{"compound": "La2Ga3Si", "space_group": "Pmm2", "method": "r2SCAN", "Ga 4p orbital occupancy per atom": 2.2, "occupied Ga 4p band centre relative to E_F [eV]": -2.72, "Si 3p orbital occupancy per atom": 2.8, "occupied Si 3p band centre relative to E_F [eV]": -3.02}
{"compound": "Tl2HgBe2Cl6", "space_group": "P-1", "method": "r2SCAN+rVV10", "Tl 6s orbital occupancy per atom": 1.9, "occupied Tl 6s band center relative to the valence band maximum [eV]": -3.52, "Tl 6p orbital occupancy per atom": 0.7, "Hg 5d orbital occupancy per atom": 10, "occupied Hg 5d band center relative to the valence band maximum [eV]": -4.24, "Cl 3p orbital occupancy per atom": 5.4}